At the r2SCAN+rVV10 level, BaSrPtZn [R3m] shows a formation energy relative to the convex hull of 0.0 meV atom⁻¹, an atomisation energy per atom of 3.59 eV atom⁻¹, a total density of states (TDOS) at EF of 0.51 per eV per atom, an unrenormalised electronic heat capacity coefficient of 4.80 mJ/(mol K²), a density of 5.83 g cm⁻³ and a SOC-corrected formation energy of -0.571 eV atom⁻¹.
At the r²SCAN level, ScPtSi [P-6m2] shows a formation energy relative to the convex hull of 76 meV atom⁻¹, an atomisation energy per atom of 5.99 eV atom⁻¹, a total density of states (TDOS) at EF of 0.34 per eV per atom, an unrenormalised electronic heat capacity coefficient of 2.43 mJ/(mol K²), a density of 8.91 g cm⁻³ and a SOC-corrected formation energy of -1.187 eV atom⁻¹.
According to r²SCAN, Zr2V3Si [P63/mmc] has a formation energy relative to the convex hull of 93 meV atom⁻¹, an atomisation energy per atom of 5.33 eV atom⁻¹, a total density of states (TDOS) at EF of 0.63 per eV per atom, an unrenormalised electronic heat capacity coefficient of 8.88 mJ/(mol K²) and a density of 6.01 g cm⁻³.
According to r²SCAN, Sc2ZrIn3 [P4/mmm] has a formation energy relative to the convex hull of 1 meV atom⁻¹, an atomisation energy per atom of 4.01 eV atom⁻¹, a total density of states (TDOS) at EF of 0.58 per eV per atom, an unrenormalised electronic heat capacity coefficient of 8.28 mJ/(mol K²) and a density of 6.58 g cm⁻³.
At the r²SCAN level, Mg4NiGa3 [Pmm2] shows a formation energy relative to the convex hull of 78 meV atom⁻¹, an atomisation energy per atom of 2.67 eV atom⁻¹, a total density of states (TDOS) at EF of 0.31 per eV per atom, an unrenormalised electronic heat capacity coefficient of 5.92 mJ/(mol K²) and a density of 4.28 g cm⁻³.
At the r²SCAN level, Ba2Cu3AlGe4 [P-4m2] shows a formation energy relative to the convex hull of 93 meV atom⁻¹, an atomisation energy per atom of 3.85 eV atom⁻¹, a total density of states (TDOS) at EF of 0.39 per eV per atom, an unrenormalised electronic heat capacity coefficient of 9.2 mJ/(mol K²) and a density of 6.36 g cm⁻³.
At the r²SCAN level, 4H-Au [P63/mmc] shows a formation energy relative to the convex hull of 0.0 meV atom⁻¹, an atomisation energy per atom of 3.42 eV atom⁻¹, a total density of states (TDOS) at EF of 0.27 per eV per atom, an unrenormalised electronic heat capacity coefficient of 0.64 mJ/(mol K²) and a density of 18.63 g cm⁻³. In experiments on Au (Fm-3m), the cohesive energy is 3.82 eV per atom (heat of atomization) and the Sommerfeld coefficient is 0.741 mJ/(mol K²). In experiments on Au (fcc, Fm-3m), the density is 19.29 g/cm³ (273 K).
At the r²SCAN level, SrAu2Sn3 [C2/m] shows a formation energy relative to the convex hull of 66 meV atom⁻¹, an atomisation energy per atom of 3.49 eV atom⁻¹, a total density of states (TDOS) at EF of 0.33 per eV per atom, an unrenormalised electronic heat capacity coefficient of 4.62 mJ/(mol K²), a density of 8.94 g cm⁻³ and a SOC-corrected formation energy of -0.431 eV atom⁻¹.
According to r²SCAN, Sc6Mg2ON [Fm-3m] has a formation energy relative to the convex hull of 0.0 meV atom⁻¹, an atomisation energy per atom of 4.65 eV atom⁻¹, a total density of states (TDOS) at EF of 0.39 per eV per atom, an unrenormalised electronic heat capacity coefficient of 9.1 mJ/(mol K²) and a density of 3.18 g cm⁻³.
According to r²SCAN, ZrIr5Al4 [P4/mmm] has a formation energy relative to the convex hull of 0.0 meV atom⁻¹, an atomisation energy per atom of 6.61 eV atom⁻¹, a total density of states (TDOS) at EF of 0.21 per eV per atom, an unrenormalised electronic heat capacity coefficient of 4.9 mJ/(mol K²), a density of 13.54 g cm⁻³ and a SOC-corrected formation energy of -1.014 eV atom⁻¹.
At the r²SCAN level, Sc6Mn2Sn [Immm] shows a formation energy relative to the convex hull of 57 meV atom⁻¹, an atomisation energy per atom of 3.98 eV atom⁻¹, a total density of states (TDOS) at EF of 0.89 per eV per atom, an unrenormalised electronic heat capacity coefficient of 18.81 mJ/(mol K²), a density of 4.21 g cm⁻³ and a SOC-corrected formation energy of -0.215 eV atom⁻¹.
At the r²SCAN level, Y6ScIn5 [Immm] shows a formation energy relative to the convex hull of 67 meV atom⁻¹, an atomisation energy per atom of 3.92 eV atom⁻¹, a total density of states (TDOS) at EF of 0.61 per eV per atom, an unrenormalised electronic heat capacity coefficient of 17.3 mJ/(mol K²) and a density of 5.92 g cm⁻³.